- Sr2Pd6Ge3 [#189]: r2SCAN volume of the conventional unit cell (Z = 1) 213.5 Å³
- CsCl-type BaSe: r2SCAN volume of the unit cell 62.95 Å³, number of atoms in the cell 2
- Mg2Co2NiSi [#63]: PBEsol unit cell volume (24 atoms) 304.8 Å³
- Zr4Pd2Bi3Sb3 [#42]: PBEsol unit-cell volume 1090 Å³, number of atoms in the cell 48, volume per atom 22.71 Å³
- LiMgFeF6 [#163]: r2SCAN unit-cell volume 186.1 Å³, number of formula units Z 2, volume per atom 10.34 Å³
- RbInSb [#12]: r2SCAN+rVV10 unit-cell volume 420.7 Å³, number of atoms in the cell 12
- NaTiAs [#129]: r2SCAN volume of the unit cell (6 atoms) 125.9 Å³
- Ta4GaSi [#97]: MACE-MPA-0 (machine-learned potential) unit cell volume (12 atoms) 198.8 Å³
- CaGaF5 [#15]: r2SCAN unit cell volume 390.9 Å³, number of formula units Z 4
- SeO2 [I41/amd]: BEEF-vdW conventional cell volume 163.2 Å³, number of formula units Z 4
- HfZrO4 [#65]: SevenNet-0 (machine-learned potential) conventional cell volume 156.4 Å³, number of atoms in the cell 12
- NiZrF6 [#225]: RPBE cell volume (32 atoms) 546.8 Å³
- MgNb2N4 [I41md]: r2SCAN conventional cell volume 346.4 Å³, number of formula units Z 4, volume per atom 12.37 Å³
- Al2O3 [#160]: rigid-ion Morse (force field) unit-cell volume (hexagonal axes, Z = 3) 131.8 Å³
- SiGe [#156]: PBEsol unit-cell volume 128.8 Å³, number of formula units Z 3
- AgCN [#160]: HSE06+D3 (remark: doubtful: it relaxed to a cell whose proportions differ from the given one's by over 8%) cell volume V (hexagonal axes, 9 atoms) 181.5 Å³
- MgAl4O7 [#15]: r2SCAN conventional cell volume 540.5 Å³, number of atoms in the cell 48, volume per atom 11.26 Å³
- HgAlSe [#187]: r2SCAN+rVV10 volume of the conventional unit cell 161.7 Å³, number of atoms in the cell 6, volume per atom 26.95 Å³
- Mn3Fe2Ni [#156]: HSE06 unit-cell volume (6 atoms) 87.26 Å³
- Au3NiCu4Sn4 [Amm2]: PBEsol unit cell volume 406.6 Å³, number of formula units Z 2
- KNaHfS3 [C2/m]: r2SCAN volume of the unit cell 550.8 Å³, number of formula units Z 4
- Au2O(SeO3)2 [#32]: r2SCAN+D4 unit cell volume 319.2 Å³, number of atoms in the cell 22, volume per atom 14.51 Å³
- SrPdIn2 [Cmcm]: r2SCAN unit cell volume 395.4 Å³, number of atoms in the cell 16
- TiCoSb [P4/nmm]: SevenNet-l3i5 (machine-learned potential) cell volume V (6 atoms) 102.3 Å³, volume per atom 17.05 Å³
- Ga4TeSe3 [P3m1]: SevenNet-0+D3(BJ) (machine-learned potential) volume of the unit cell 207.2 Å³, number of atoms in the cell 8
- Cu5O4 [#2]: HSE06 unit cell volume (Z = 1) 99.63 Å³
- TaNbAsP [#44]: PBEsol unit cell volume 130.4 Å³, number of atoms in the cell 8
- BaCdBiF [P4/nmm]: r2SCAN+rVV10 cell volume V 210.4 Å³, number of atoms in the cell 8
- SnPb4CGe4 [#119]: PBEsol unit-cell volume (Z = 2) 562.5 Å³
- AgBTe2 [#12]: LDA unit cell volume (Z = 4) 372.0 Å³
- In2Ga3P5 [#8]: PBEsol conventional cell volume 441.7 Å³, number of atoms in the cell 20
- La3ThRu6Os2 [#166]: r2SCAN volume of the conventional unit cell (hexagonal axes) 1366 Å³, number of atoms in the cell 72